DFT results

formula, space group, functional, result
orthorhombic Ge₃SnO₈, Pmmm, rigid-ion Morse (force field), conventional cell volume (12 atoms) 120.4 Å³; volume per atom 10.03 Å³
rhombohedral LuY(BO₃)₂, R-3, DFT (r2SCAN), volume of the unit cell (hexagonal axes) 347.1 Å³; number of formula units Z 3; volume per atom 11.57 Å³
Li3MnSb4O12, P1, r²SCAN+U, unit cell volume (Z = 1) 219.4 Å³; volume per atom 10.97 Å³
hexagonal Zn₄InGaO₇, P6₃/mmc, DFT (r2SCAN), cell volume (26 atoms) 307.9 Å³